First-principles data

We ran DFT-r2SCAN on Ba2Pd4PtSb3 (space group P-4m2) and found that its spectral width of the hyperbolic regime is 0.00 eV and its interband ε_2 averaged over 800–2500 nm is 24.
When orthorhombic VBiBa2O6 (space group Cmc21, orthorhombic) is calculated with DFT-r2SCAN, the Bi NQCC (absolute value) is 316 MHz, the highest Bi NQR frequency is 51.5 MHz, the electric field gradient V_zz at V is -2.73 ×10²¹ V/m², the η_Q(V) is 0.64, the V NQCC (absolute value) is 3.43 MHz and the highest V NQR frequency is 0.704 MHz.
When a two-dimensional crystal of monoclinic CdSbO2F (space group P21/m, monoclinic) (1-layer) is calculated with HSE06+D3, the cleavage energy is 0.94 J m⁻².
When a neutral F vacancy (site 2 of 5) in BaAgF5 (space group P-1) (28-atom cell) is calculated with DFT-r2SCAN, the mean outward NN displacement Δr around the defect is 0.045 Å and the maximum atomic displacement in the host lattice is 0.265 Å.
When the HfS2(0001)/MoSe2(0001) interface is calculated with r2SCAN+rVV10, the ideal work of separation is 0.275 J m⁻², the closest atomic contact across the interface is 3.42 Å and the interface dipole is 0.0537 eV.
When tetragonal titanium aluminide (space group I41/amd, tetragonal) is calculated with DFT-r2SCAN, the unscreened Drude plasma frequency ħω_p is 2.95 eV, the minimum Drude plasma frequency over polarization directions is 2.86 eV, the lowest bulk plasmon energy is 16.56 eV, the solar absorptance α_s (opaque) is 43 %, the luminous transmittance of a 10 nm thick film is 21 % and the spectral width of the hyperbolic regime is 0.00 eV.
We ran PET-OMat-S+D3(BJ) (machine-learned potential) on orthorhombic AlIn3P3Sb (space group Pmm2, orthorhombic) and found that its volume per atom is 26.3 Å³/atom.
When the BaTiF6(01-12)/AcBr3(11-20) interface is calculated with r2SCAN+rVV10, the ideal work of separation is 0.33 J m⁻², the closest atomic contact across the interface is 2.51 Å and the interface dipole is -0.59 eV.